Calculated properties

Crystal  Space group  Functional  Result
C₂H₁₀As₂N₂O₄  #15  r2SCAN+rVV10 and r2SCAN  α_e 3.90; polaron binding energy E_pol (electron) 252 meV; hole Fröhlich coupling constant 4.41; stabilisation energy of the hole polaron 283 meV; effective longitudinal optical phonon frequency 61 meV
Ag₃PO₄  #15  DFT (r2SCAN)  α_e 2.23; polaron binding energy E_pol (electron) 72 meV; electron-polaron mass m_pol 0.91 m₀; hole Fröhlich coupling constant 3.64; stabilisation energy of the hole polaron 121 meV; effective mass of the hole polaron 3.7 m₀
TiTe₂O₆  #14  DFT (r2SCAN)  α_e 2.82; polaron binding energy E_pol (electron) 172 meV; electron-polaron mass m_pol 1.6 m₀; hole Fröhlich coupling constant 4.95; stabilisation energy of the hole polaron 315 meV